Simulation summary

- orthorhombic In2BaTe2Se2 (space group Cccm, orthorhombic): r2SCAN+rVV10 avg. Bader vol. (Ba) 28.6 Å3, avg. Bader vol. (In) 21.4 Å3, avg. Bader vol. (Te) 44.5 Å3, avg. Bader vol. (Se) 38.1 Å3
- TiRh5 (space group Cmmm): GGA-PBEsol mean atomic volume 13.7 Å3/atom
- (101)-oriented tetragonal CuPt3Co2 surface (space group P4/mmm, tetragonal), 7.8 Å thick: SevenNet-0 (machine-learned potential) surface energy per unit area 1.95 J/m2
- PbZr2O6 (space group P-31m): B3LYP magnetization M 0.00 μB/atom
- monoclinic Pt2Rh6W (space group C2/m, monoclinic): r²SCAN mean ε2 over 800–2500 nm (interband only, no Drude term) 103
- La2Ni4PtSb3 (space group P-4m2): r²SCAN formation energy per atom -0.72 eV/atom
- Li3Ce3TiS8 (space group R-3m): r²SCAN DOS(E_F) 0.39 per eV per atom
- Al2ZrTi (space group P4mm): PET-OMAD-S (machine-learned potential) lowest q = 0 optical phonon frequency ν_opt (minus sign if imaginary) 129.2 cm^-1
- AuSn4As3 (space group R3m): r2SCAN+rVV10 spectral reflectance R(λ) at 450 nm 41 %, spectral reflectance R(λ) at 550 nm 40 %, spectral reflectance R(λ) at 633 nm 41 %, spectral reflectance R(λ) at 650 nm 40 %
- amorphous Si3N4, Hf on Si's site, mean over sites: r²SCAN (remark: the same calculation in HSE06 failed its lab check in oxides; a learned potential made the glass) (+1/0) thermodynamic transition level above the valence band edge 0.05 eV, (0/-1) thermodynamic transition level above the valence band edge 2.58 eV
- (011)-oriented monoclinic MnLaTeO6 surface (space group C2/c, monoclinic), top layer 2 O, then 2 O and MnTe, from the bulk band edges: HSE06 CBM depth below vacuum 3.86 eV
- orthorhombic AlLaBaO4 (space group P212121, orthorhombic): r²SCAN (remark: signs depend on the cell's orientation) d14 -1.3 pC/N, d25 -1.9 pC/N, d36 -0.2 pC/N
- orthorhombic PdMg3 (space group Pnma, orthorhombic): r²SCAN Pd 4d projected DOS at the Fermi level (states/eV per Pd atom) 0.094
- orthorhombic CuBiSCl2 (space group Cmcm, orthorhombic): HSE06 + spin-orbit coupling undoped a-axis Seebeck coefficient at 600 K -942 μV/K, undoped a-axis Seebeck coefficient at 900 K -669 μV/K, undoped b-axis Seebeck coefficient at 600 K 501 μV/K, undoped b-axis Seebeck coefficient at 900 K 289 μV/K, Seebeck tensor component S_cc at 900 K without doping 254 μV/K
- tetragonal Sc4Ge2C (space group I4/mmm, tetragonal): r²SCAN imaginary dielectric function ε_2 (interband only) at 0.5 eV 21, imaginary dielectric function ε_2 (interband only) at 0.75 eV 24, imaginary dielectric function ε_2 (interband only) at 1 eV 18, imaginary dielectric function ε_2 (interband only) at 1.25 eV 16, imaginary dielectric function ε_2 (interband only) at 1.5 eV 17, imaginary dielectric function ε_2 (interband only) at 2 eV 19
- triclinic Al3Ag4 (space group P-1, triclinic): r²SCAN Ag 4d projected DOS at the Fermi level (states/eV per Ag atom) 0.044, Al 3p projected DOS at the Fermi level (states/eV per Al atom) 0.27
- orthorhombic MoTaBa2N5 (space group Cmc21, orthorhombic), at T = 600 K: r²SCAN median group velocity v_g of the heat carriers in the direction of maximum thermal conductivity 1.7 km/s, median lifetime of the phonons responsible for heat conduction along the easiest heat-flow direction 1.8 ps
- monoclinic PdGeSbO6 (space group C2/c, monoclinic): r²SCAN formation energy per atom -1.23 eV/atom
- triclinic KFrH4 (space group P1, triclinic): r²SCAN CBM effective mass 1.20 m0
- tetragonal Ru5Nb2TaB2 (space group P4/mbm, tetragonal): r²SCAN Re ε_r at 633 nm wavelength 27, imaginary relative permittivity (2nk) at 633 nm 29
- tetragonal ZnPd4La2Ge3 (space group P-4m2, tetragonal): r²SCAN La 5d projected DOS at the Fermi level (states/eV per La atom) 0.77, La 4f projected DOS at the Fermi level (states/eV per La atom) 0.085, Pd 4d projected DOS at the Fermi level (states/eV per Pd atom) 0.27, Zn 3d projected DOS at the Fermi level (states/eV per Zn atom) 0.009, Ge 4s projected DOS at the Fermi level (states/eV per Ge atom) 0.037, Ge 4p projected DOS at the Fermi level (states/eV per Ge atom) 0.53
- orthorhombic Ca2LiGe3 (space group Pnnm, orthorhombic): r²SCAN minimum Ge–Ge interatomic distance 2.44 Å, d_NN(Li–Ge) 2.69 Å, d_NN(Ca–Ge) 2.95 Å
- tetragonal AgTiHf2N (space group P4/mmm, tetragonal): r²SCAN imaginary dielectric function ε_2 (interband only) at 0.5 eV 12, imaginary dielectric function ε_2 (interband only) at 0.75 eV 16, imaginary dielectric function ε_2 (interband only) at 1 eV 22, imaginary dielectric function ε_2 (interband only) at 1.25 eV 25, imaginary dielectric function ε_2 (interband only) at 1.5 eV 26, imaginary dielectric function ε_2 (interband only) at 2 eV 19
- tetragonal RhZrHf (space group I4mm, tetragonal): r²SCAN DOS(E_F) 0.69 per eV per atom
- tetragonal MoTiCrO6 (space group P42nm, tetragonal): r2SCAN+U band gap pressure coefficient -7.3 meV/GPa, calculated band gap volume deformation potential 1.72 eV, calculated volume deformation potential of the minimum direct band gap 2.37 eV, relative change in magnetic moment per unit volumetric strain, (dM/M)/(dV/V) 0.28, hydrostatic bulk modulus 237 GPa
- (010)-oriented monoclinic RuPSe surface (space group P21/c, monoclinic), 11.8 Å thick: HSE06 (remark: doubtful: it includes the strain energy of another functional's geometry) surface energy per unit area 1.30 J/m2
- trigonal ordered Ta1.25Nb0.75C (space group P3m1, trigonal): r²SCAN bulk modulus B_0 259 GPa
- tetragonal IrMo2Si3 (space group P4/mmm, tetragonal): r²SCAN volumetric mass density 9.590 g cm⁻³, mean nearest-neighbour (NN) spacing 2.585 Å, lattice parameter along the a axis 2.999 Å, c 9.015 Å, mean distance d_avg of the 8 nearest atoms from the Mo site 2.586 Å
- KSrCeCl6 (space group P-31c): HSE06 calculated band gap 4.87 eV
- B3 AlAs, O–vacancy complex (O_As–V_Al): HSE06 (remark: another spin is within 0.1 eV) total magnetic moment in charge state 0 2 μ_B
- hexagonal CuNi3 (space group P-6m2, hexagonal): r²SCAN imaginary dielectric function ε_2 (interband only) at 0.5 eV 105, imaginary dielectric function ε_2 (interband only) at 0.75 eV 72, imaginary dielectric function ε_2 (interband only) at 1 eV 51, imaginary dielectric function ε_2 (interband only) at 1.25 eV 36, imaginary dielectric function ε_2 (interband only) at 1.5 eV 34, imaginary dielectric function ε_2 (interband only) at 2 eV 23
- RhSnTe (space group P21/c): r2SCAN + spin-orbit coupling (remark: The undoped crystal's own electrons and holes change the coefficient by 10 μV/K or more up to 10¹⁸ per cm³ at 300 K, up to 10¹⁹ at 600 K and up to 10²⁰ at 900 K, and the second set's often at heavier doping and lower temperature too. Those values hang on the gap, and on giving electrons and holes the same relaxation time. r2SCAN usually makes a gap too narrow. HSE06 gives these bands a gap of 0.49 eV) undoped thermopower S at 300 K with relaxation time inversely proportional to the DOS 89 μV/K, undoped thermopower S at 600 K with relaxation time inversely proportional to the DOS 38 μV/K, undoped thermopower S at 900 K with relaxation time inversely proportional to the DOS 26 μV/K